Calculated properties

With r2SCAN meta-GGA, we obtain for tetragonal ordered Ba$_{0.05}$Ca$_{0.95}$ (P4/mmm) a second-order elastic constant C$_{11}$ of 21.6 GPa, a second-order elastic constant C$_{12}$ of 14.4 GPa, a second-order elastic constant C$_{13}$ of 14.9 GPa, a second-order elastic constant C$_{33}$ of 21.2 GPa, a second-order elastic constant C$_{44}$ of 15.2 GPa and a second-order elastic constant C$_{66}$ of 15.2 GPa.
With r2SCAN meta-GGA, we obtain for BaIrO4 (P-1) a second-order elastic constant C$_{44}$ of 29.1 GPa, a second-order elastic constant C$_{55}$ of 18.1 GPa, a second-order elastic constant C$_{66}$ of 28.2 GPa, a second-order elastic constant C$_{14}$ of 2.8 GPa, a second-order elastic constant C$_{15}$ of -2.4 GPa and a second-order elastic constant C$_{16}$ of 2.0 GPa.
With r2SCAN+rVV10, we obtain for triclinic C$_{24}$H$_{30}$Fe$_{4}$O$_{14}$ (P$\bar{1}$) a second-order elastic constant C$_{24}$ of -2.5 GPa, a second-order elastic constant C$_{25}$ of 0.4 GPa, a second-order elastic constant C$_{26}$ of 15.2 GPa, a second-order elastic constant C$_{34}$ of 0.3 GPa, a second-order elastic constant C$_{35}$ of 10.7 GPa and a second-order elastic constant C$_{36}$ of 3.0 GPa.
With r2SCAN+rVV10, we obtain for orthorhombic RhCaSr$_{3}$ (C222$_{1}$) a second-order elastic constant C$_{11}$ of 40.8 GPa, a second-order elastic constant C$_{12}$ of 7.9 GPa, a second-order elastic constant C$_{13}$ of 12.3 GPa, a second-order elastic constant C$_{22}$ of 29.8 GPa, a second-order elastic constant C$_{23}$ of 7.1 GPa and a second-order elastic constant C$_{33}$ of 35.1 GPa.
Calculations on orthorhombic AgPt$_{3}$Sr$_{4}$ (Pmm2) with r2SCAN meta-GGA yield a second-order elastic constant C$_{11}$ of 69.2 GPa, a second-order elastic constant C$_{12}$ of 37.2 GPa, a second-order elastic constant C$_{13}$ of 31.6 GPa, a second-order elastic constant C$_{22}$ of 78.2 GPa, a second-order elastic constant C$_{23}$ of 42.8 GPa and a second-order elastic constant C$_{33}$ of 81.3 GPa.
Calculations on orthorhombic Ag$_{5}$IrCa$_{6}$ (Cmmm) with r2SCAN meta-GGA yield a second-order elastic constant C$_{11}$ of 77.0 GPa, a second-order elastic constant C$_{12}$ of 26.6 GPa, a second-order elastic constant C$_{13}$ of 34.7 GPa, a second-order elastic constant C$_{22}$ of 72.1 GPa, a second-order elastic constant C$_{23}$ of 36.0 GPa and a second-order elastic constant C$_{33}$ of 62.6 GPa.
With r2SCAN meta-GGA, we obtain for orthorhombic MnScB$_{4}$ (Pbam) a second-order elastic constant C$_{11}$ of 528 GPa, a second-order elastic constant C$_{12}$ of 104 GPa, a second-order elastic constant C$_{13}$ of 80.0 GPa, a second-order elastic constant C$_{22}$ of 530 GPa, a second-order elastic constant C$_{23}$ of 86.7 GPa and a second-order elastic constant C$_{33}$ of 393 GPa.
With r2SCAN meta-GGA, we obtain for orthorhombic PtRuV$_{2}$ (Cmmm) a second-order elastic constant C$_{44}$ of 178 GPa, a second-order elastic constant C$_{55}$ of 141 GPa and a second-order elastic constant C$_{66}$ of 145 GPa.
Calculations on tetragonal Ga$_{4}$V$_{2}$Mg (I4/mmm) with r2SCAN meta-GGA yield a second-order elastic constant C$_{11}$ of 154 GPa, a second-order elastic constant C$_{12}$ of 100 GPa, a second-order elastic constant C$_{13}$ of 54.0 GPa, a second-order elastic constant C$_{33}$ of 175 GPa, a second-order elastic constant C$_{44}$ of 75.0 GPa and a second-order elastic constant C$_{66}$ of 94.3 GPa.
Calculations on TaNi2 (I4/mmm) with r2SCAN meta-GGA yield a second-order elastic constant C$_{11}$ of 302 GPa, a second-order elastic constant C$_{12}$ of 235 GPa, a second-order elastic constant C$_{13}$ of 155 GPa, a second-order elastic constant C$_{33}$ of 418 GPa, a second-order elastic constant C$_{44}$ of 89.8 GPa and a second-order elastic constant C$_{66}$ of 151 GPa.
With r2SCAN meta-GGA, we obtain for tetragonal Al$_{2}$CuAsSe$_{2}$ (I$\bar{4}$m2) a second-order elastic constant C$_{11}$ of 132 GPa, a second-order elastic constant C$_{12}$ of 32.7 GPa, a second-order elastic constant C$_{13}$ of 57.0 GPa, a second-order elastic constant C$_{33}$ of 101 GPa, a second-order elastic constant C$_{44}$ of 44.4 GPa and a second-order elastic constant C$_{66}$ of 22.1 GPa.
Calculations on Sc5Ga4 (C2/m) with r2SCAN meta-GGA yield a second-order elastic constant C$_{44}$ of 78.0 GPa, a second-order elastic constant C$_{55}$ of 48.4 GPa, a second-order elastic constant C$_{66}$ of 63.7 GPa, a second-order elastic constant C$_{15}$ of -9.6 GPa, a second-order elastic constant C$_{25}$ of 6.6 GPa and a second-order elastic constant C$_{35}$ of -16.4 GPa.